Simulation summary

crystal; space group; method; RI at 589 nm (along b); refractive index at 589 nm for light polarized almost perpendicular to the bc plane; n at 589 nm along the indicatrix axis 4° from the crystallographic c axis
Br6 Ga2 I2 Mn1; C2/m, monoclinic; r2SCAN+U+rVV10 shifted to the HSE06 gap; 1.89; 1.98; 2.07